Q: What does HSE06, as a correction to r²SCAN+rVV10 give for the (010) face of HgBe2Se3 (space group Fdd2, no. 43)?
A: The surface HSE06 ionization potential is 6.13 eV and the surface electron affinity (EA) from the HSE06 hybrid functional is 3.58 eV.

Task: estimate the HSE06, as a correction to r²SCAN+rVV10 result for the (010) face of orthorhombic CdP2 (remark: from the mean of two unlike faces).
Answer: surface HSE06 ionization potential 5.63 eV and surface electron affinity (EA) from the HSE06 hybrid functional 3.51 eV